First-principles data

At the r²SCAN+rVV10 level, Cu1 Ru1 Sc2 (P4/mmm) shows a cell volume of 66.12 Å³ and a number of formula units Z of 1. According to r2SCAN, Dy3 Ge13 Rh4 (Pm-3n) has a unit cell volume of 717.2 Å³ and a number of formula units Z of 2. According to HSE06, Nb2 Ni1 O6 (P4_2/mnm) has a unit cell volume of 202.1 Å³ and a number of atoms in the cell of 18. At the PBEsol level, MoPt2Cu (Cmmm) shows a unit cell volume of 112.5 Å³, a number of atoms in the cell of 8 and a volume per atom of 14.06 Å³. At the r²SCAN+D3 level, defect chalcopyrite ZnGa2Se4 (I-4) shows a unit cell volume (Z = 2) of 331.8 Å³ and a volume per atom of 23.70 Å³. At the r2SCAN level, Cu1 Sc2 Si1 (Pmc2_1) shows a unit-cell volume of 145.8 Å³ and a number of atoms in the cell of 8. At the r2SCAN level, FeCuSi (Cmcm) shows a unit cell volume of 139.3 Å³, a number of atoms in the cell of 12 and a volume per atom of 11.61 Å³. According to r2SCAN, Al1 Ca3 O1 (Pm-3m) has a volume of the conventional unit cell of 112.1 Å³ and a number of formula units Z of 1.